DFT results

alpha-AgGaO2 in R-3m by hybrid DFT (HSE06) -> unit cell volume (hexagonal axes) 144.4 Å³, number of formula units Z 3
Ca2ZnO3 in Cmc21 by DFT (r2SCAN) -> unit cell volume (Z = 4) 352.1 Å³, volume per atom 14.67 Å³
BaPtAlSn2 in Imm2 by DFT (PBEsol) -> volume of the unit cell 247.1 Å³, number of formula units Z 2, volume per atom 24.71 Å³
Co4Hf2SiGe3 in Amm2 by hybrid DFT (HSE06) -> conventional cell volume (20 atoms) 276.0 Å³
GeAs2Te4 in R-3m by r2SCAN+rVV10 -> conventional cell volume (hexagonal axes, 21 atoms) 577.3 Å³
CsMgAs in P4/nmm by DFT (PBEsol) -> cell volume (6 atoms) 181.0 Å³
BaPb2SnTe4 in P2/m by DFT (PBEsol) -> unit cell volume (8 atoms) 280.3 Å³, volume per atom 35.04 Å³
NbMnGa in I4mm by PET-OMat-S (machine-learned potential) -> unit-cell volume (6 atoms) 88.96 Å³, volume per atom 14.83 Å³
Pt6Cu8SnPb in P-1 by DFT (r2SCAN) -> volume of the unit cell 229.4 Å³, number of formula units Z 1
Ba2SeTe in P4/mmm by DFT (PBEsol) -> unit cell volume 154.5 Å³, number of atoms in the cell 4
Sr4N2FI in R-3m by DFT (PBEsol) -> cell volume V (hexagonal axes, Z = 3) 533.1 Å³
TbMgNi in Cmcm by DFT (r2SCAN) -> cell volume 253.8 Å³, number of formula units Z 4
Co2Be3Si in P4mm by DFT (r2SCAN) -> cell volume V (Z = 1) 54.24 Å³
alpha-AgSbS2 in C2/c by DFT (r2SCAN) -> conventional cell volume 773.8 Å³, number of formula units Z 8
Ca3Ir2Zn3 in Cmcm by MACE-MPA-0 (machine-learned potential) -> unit cell volume 691.9 Å³, number of atoms in the cell 32
YHfPt4Ga2 in P-6m2 by BEEF-vdW -> volume of the unit cell 147.4 Å³, number of atoms in the cell 8
MgAlGaSnAs4 in I-4 by DFT (r2SCAN) -> cell volume (16 atoms) 401.6 Å³
hcp Eu in P63/mmc by DFT (r2SCAN) -> unit cell volume (2 atoms) 85.42 Å³, volume per atom 42.71 Å³
Ge2Si in C2/m by DFT (PBEsol) -> cell volume (Z = 4) 263.1 Å³
Cs6TeSe5 in P31m by DFT (PBEsol) -> unit cell volume 520.7 Å³, number of formula units Z 1
HfS2 in P63mc by HSE06+D3(BJ) -> unit-cell volume (6 atoms) 128.9 Å³, volume per atom 21.49 Å³
Ca2MoCu in Immm by DFT (r2SCAN) -> cell volume V (160 atoms) 4317 Å³
Ca3Ir4Ga4 in I-43m by DFT (r2SCAN) -> cell volume 442.0 Å³, number of formula units Z 2, volume per atom 20.09 Å³
AgCdAlTe3 in I-42d by DFT (r2SCAN) -> cell volume 1545 Å³, number of atoms in the cell 48
Sr2La4Bi3N2 in I4/mmm by r2SCAN+rVV10 -> cell volume (22 atoms) 667.7 Å³
Lu2Ru2Sn in C2/c by DFT (r2SCAN) -> unit cell volume 410.4 Å³, number of formula units Z 4, volume per atom 20.52 Å³
Hf5NbN6 in C2/m by DFT (r2SCAN) -> cell volume V (24 atoms) 275.5 Å³, volume per atom 11.48 Å³
PbGeCl6 in P312 by MACE-MPA-0+D3(BJ) (machine-learned potential) -> unit cell volume (Z = 1) 251.4 Å³, volume per atom 31.43 Å³
α-pentatantalum trisilicide by DFT (r2SCAN) -> unit cell volume (32 atoms) 505.3 Å³
La2MgTe3Se in Pnma by DFT (r2SCAN) -> volume of the unit cell (Z = 4) 1052 Å³
Pb6S5Se in P-3m1 by PET-OMAD-S (machine-learned potential) -> cell volume 314.0 Å³, number of atoms in the cell 12
Cu2CdSiTe3S in Pc by DFT (r2SCAN) -> unit-cell volume 409.5 Å³, number of atoms in the cell 16